Simulation summary

Task: estimate the AM05 result for La5As4Bi in I4/mmm.
Answer: electronic density of states near the Fermi level (within about 0.2 eV) 0.093 states/eV per atom